DFT results

When mobile holes (h⁺) in AuLi3S2 (Ibam, no. 72) is calculated with r2SCAN+SOC, the maximum PF/τ at 300 K is 9.9 ×10¹⁰ W/(m K² s), the maximum PF/τ at 600 K is 24 ×10¹⁰ W/(m K² s) and the maximum PF/τ at 900 K is 34 ×10¹⁰ W/(m K² s).

When electrons in the conduction band of C14H18CdO12S2 (P-1, no. 2) is calculated with HSE06+SOC, the maximum PF/τ at 300 K is 7.2 ×10¹⁰ W/(m K² s), the maximum PF/τ at 600 K is 11 ×10¹⁰ W/(m K² s) and the maximum PF/τ at 900 K is 12 ×10¹⁰ W/(m K² s).